DFT results

## Th2YH6 (Cmmm, No. 65)
r2SCAN meta-GGA results
crystal density: 7.91 g/cm³
energy relative to competing phases: 0 meV per atom
atomization energy per atom: 3.99 eV per atom
DOS at the Fermi level: 0.18 per eV per atom

## Be2Co (Cmcm, No. 63)
r2SCAN meta-GGA results
imaginary part of the interband dielectric function at 0.5 eV: 24
imaginary part of the interband dielectric function at 0.75 eV: 31
imaginary part of the interband dielectric function at 1 eV: 28
imaginary part of the interband dielectric function at 1.25 eV: 24
imaginary part of the interband dielectric function at 1.5 eV: 18
imaginary part of the interband dielectric function at 2 eV: 20

## MnCuO3F (C2/m, No. 12)
r2SCAN+U results
magnetic moment: 0.50 μB per atom

## C17H16O2S (P-1, No. 2)
r2SCAN+rVV10 results
E above hull: 178 meV per atom
atomization energy per atom: 5.03 eV per atom
crystal density: 1.43 g/cm³

## Zn5Pt4Rh (P4/mmm, No. 123)
r2SCAN meta-GGA results
unscreened free-carrier plasma energy ħω_p: 5.44 eV
minimum unscreened plasma energy over polarizations: 4.66 eV
lowest-energy plasmon: 19.10 eV
negative of the ratio of the real to the imaginary part of the permittivity at 633 nm: 0.38
α_s (opaque sample): 35 %
T_vis of a 10 nm film: 29 %

## ScAuS2 (R3m, No. 160)
r2SCAN meta-GGA results
shortest Au–S bond length: 2.33 Å
shortest Sc–S bond length: 2.55 Å

## orthorhombic Mo3Sc2O12, holes in the valence band
HSE06 hybrid DFT results
remark: The holes are so heavy that they may hop rather than move in bands, which the calculation assumes
thermoelectric power at 300 K and a carrier density of 1e+18 cm⁻³: 706 uV/K
thermoelectric power at 300 K and a carrier density of 1e+19 cm⁻³: 508 uV/K
thermoelectric power at 300 K and a carrier density of 1e+20 cm⁻³: 312 uV/K
thermoelectric power at 300 K and a carrier density of 1e+21 cm⁻³: 129 uV/K

## Fm-3m Au(110) on F-43m Li2AgSb(110), fit 3
r2SCAN+rVV10 results
remark: this method failed a lab check: work of separation
work of separation per unit area: 1.75 J/m²

## MoHf2SiC4 (P3m1, No. 156)
r2SCAN+SOC results
density of states within about 0.2 eV of the Fermi energy: 0.273 states/eV per atom

## PdGe on Ge(001)
r2SCAN with HSE06 band edges results
electron Schottky barrier: 0.699 eV
hole Schottky barrier: -0.0467 eV

## MoUO5 (Pcca, No. 54)
r2SCAN+U results
crystal density: 7.04 g/cm³
energy relative to competing phases: -16 meV per atom

## P-6m2 ZrTe(10-10) contact to R-3c ZnCO3(10-14)
r2SCAN+rVV10 with HSE06 band edges results
remark: this method failed a lab check: a barrier's change between two metals on one substrate
electron Schottky barrier: 2.24 eV
hole Schottky barrier: 3.60 eV

## WTa3N4 (C2, No. 5)
MACE-MPA-0 (machine-learned potential) results
atomic volume: 10.7 A^3/atom

## NaBSe2 (I-42d, No. 122)
PET-OMat-S (machine-learned potential) results
elastic stiffness c11: 108.2 GPa
elastic stiffness c12: 28.31 GPa
elastic stiffness c13: 34.44 GPa
elastic stiffness c33: 54.16 GPa
elastic stiffness c44: 35.50 GPa

## BiAu2Pd5Ca2 (P4/mbm, No. 127)
r2SCAN+DMFT at 600 K with a fixed double counting results
magnetic-ion contribution to the states at the poorer edge of the DMFT gap (0 if there is no gap or a wide band sets it): 0.00 %

## La2MgTe3Se (Pnma)
r2SCAN meta-GGA results
E_f: -1.69 eV per atom

## CdHgMg2Se4 (I-42m, No. 121)
r2SCAN meta-GGA results
powder SHG coefficient: 19.1 pm/V
largest nonlinear optical coefficient d with fundamental and second harmonic polarised in the same direction: 26.1 pm/V
Miller's rule coefficient Δ: 0.168 pm/V

## KLiTiCrSe4 (P2/m)
DFT (PBEsol) results
atomic volume: 20.9 A^3/atom

## PtPd2Nb (Pmmn, No. 59)
r2SCAN meta-GGA results
E_f: -0.56 eV per atom

## AlCoSi (P4/nmm, No. 129)
PBEsol+DMFT results
computed band gap E_g: 0.00 eV

## B19 RhMo (Pmma, No. 51), uniaxial ε_[100] = +2.4%, ε_⊥ = 0
r2SCAN meta-GGA results
⟨d_NN⟩: 2.738 Å
minimum first-shell distance around Mo: 2.738 Å
distance from Mo to its farthest first-shell neighbor: 2.799 Å

## In2BiCaTe4 (P2/m, No. 10)
r2SCAN+rVV10 results
elastic constant C11: 68.0 GPa
elastic constant C12: 21.1 GPa
elastic constant C13: 32.6 GPa
elastic constant C22: 69.1 GPa
elastic constant C23: 31.6 GPa
elastic constant C33: 63.8 GPa

## Sb3AsS6(010) surface (Pmc2_1, No. 26), top layer S, then As, S, S and Sb
r2SCAN+rVV10 results
surface energy per unit area: 0.37 J/m²

## Au5Mg2Ge (Cmmm, No. 65)
r2SCAN meta-GGA results
imaginary part of the interband dielectric function at 3 eV: 7.1
imaginary part of the interband dielectric function at 5 eV: 4.4

## NpZnMg2O6 (R3, No. 146)
HSE06 hybrid DFT results
computed band gap E_g: 3.53 eV

## AgBiC2O6 (C2/c, No. 15)
r2SCAN + spin-orbit coupling results
energy separation of the spin-split valence bands: 0.00 meV
valence-band spin-splitting constant: 0.00 eV Å
conduction-band spin splitting: 0.00 meV
SOC-induced spin-splitting parameter α (conduction band): 0.00 eV Å

## Hf5Ga3 (P63/mcm)
r2SCAN meta-GGA results
computed band gap E_g: 0.00 eV

## AgCa2 (Pnma, No. 62), neutral Ca-on-Ag antisite defect, 24-atom simulation cell
optPBE-vdW results
density of states within about 0.4 eV of the Fermi energy: 0.915 states/eV per atom

## Sr2LaInTe4 (P2/m)
r2SCAN+rVV10 results
remark: without LO-TO splitting
highest Γ-point phonon frequency: 147 1/cm

## Ti3Ir on ZnO(10-10)
r2SCAN with HSE06 band edges results
remark: this method failed its lab check
electron Schottky barrier: -0.39 eV
hole Schottky barrier: 2.89 eV

## AlMgLa3SrO8 (Amm2, No. 38), CB electrons
r2SCAN + spin-orbit coupling results
thermoelectric power at 600 K and a carrier density of 1e+18 cm⁻³: -521 uV/K
thermoelectric power at 600 K and a carrier density of 1e+19 cm⁻³: -324 uV/K
thermoelectric power at 600 K and a carrier density of 1e+20 cm⁻³: -145 uV/K
thermoelectric power at 600 K and a carrier density of 1e+21 cm⁻³: -38 uV/K

## GaSr3Na3P4 (P6_3mc, No. 186)
r2SCAN+rVV10 results
elastic constant C11: 75.7 GPa
elastic constant C12: 26.5 GPa
elastic constant C13: 21.7 GPa
elastic constant C33: 85.2 GPa
elastic constant C44: 26.7 GPa